Computed values

Compound	Symmetry	Functional	Result
indium tin antimonide InSnSb	#156	PBEsol + SOC	superconducting gap 0.27 meV; gap spread 34 %; London penetration depth 40 nm; coherence length 500 nm; Sommerfeld coefficient with phonon enhancement 4.5 mJ/(K² mol of formula units); states of both spins at Fermi level 0.38 per eV per atom
MgIn intermetallic	#123	DFT (r2SCAN)	superconducting gap 0.10 meV; London penetration depth 25 nm; coherence length 2100 nm; Sommerfeld coefficient with phonon enhancement 2.6 mJ/(K² mol of formula units); states of both spins at Fermi level 0.36 per eV per atom; plasma energy 9.6 eV